DFT results

ordered Ta0.5Nb0.5C (space group R-3m) by DFT (r2SCAN) (remark: metallic, and in good metals electrons carry most of the heat) => electronic thermal conductivity by Wiedemann Franz at 300 K 30 W/(m K), bulk over shear modulus 1.45, longitudinal sound speed 7.51 km/s, transverse sound speed 4.50 km/s, mean sound speed 4.98 km/s, Debye temperature 663 K, minimum lattice thermal conductivity 1.8 W/(m K)
D022 Ni3W by DFT (r2SCAN) (remark: metallic, and in good metals electrons carry most of the heat) => electronic thermal conductivity by Wiedemann Franz at 300 K 34 W/(m K), bulk over shear modulus 2.54, longitudinal sound speed 5.69 km/s, transverse sound speed 2.89 km/s, mean sound speed 3.24 km/s, Debye temperature 427 K, minimum lattice thermal conductivity 1.2 W/(m K)
ZnBaSi (space group P63/mmc) by DFT (r2SCAN) (remark: metallic, and in good metals electrons carry most of the heat) => electronic thermal conductivity by Wiedemann Franz at 300 K 12 W/(m K), bulk over shear modulus 1.39, longitudinal sound speed 4.47 km/s, transverse sound speed 2.71 km/s, mean sound speed 2.99 km/s, Debye temperature 297 K, minimum lattice thermal conductivity 0.61 W/(m K)
AlGa2Zr (space group I-4m2) by DFT (r2SCAN) (remark: metallic, and in good metals electrons carry most of the heat) => electronic thermal conductivity by Wiedemann Franz at 300 K 57 W/(m K), bulk over shear modulus 1.30, longitudinal sound speed 6.01 km/s, transverse sound speed 3.70 km/s, mean sound speed 4.08 km/s, Debye temperature 470 K, minimum lattice thermal conductivity 1.1 W/(m K)